Calculated properties

- rhodplumsite (Rh₃Pb₂S₂): r2SCAN volume of the unit cell (hexagonal axes, Z = 3) 399.4 Å³
- BaCa6Mg (R-3m): r2SCAN volume of the unit cell (hexagonal axes, Z = 3) 1017 Å³
- LiIn2CrBr6 (P21/c): r2SCAN+U+rVV10 volume of the unit cell 543.6 Å³, number of formula units Z 2
- LaAlTeO₆ (P312, No. 149): HSE06 volume of the unit cell 116.0 Å³, number of atoms in the cell 9, volume per atom 12.89 Å³
- Bi2Sn3Se3 (Pm-3m): r2SCAN+rVV10 volume of the unit cell (8 atoms) 225.8 Å³, volume per atom 28.23 Å³
- Si₅Ge₁₁ (Pm, No. 6): r2SCAN+rVV10 volume of the unit cell (16 atoms) 348.7 Å³
- fcc copper: PBE volume of the unit cell (4 atoms) 48.33 Å³
- GeBPO₅ (P2₁/c, No. 14): r2SCAN+rVV10 volume of the unit cell 383.7 Å³, number of atoms in the cell 32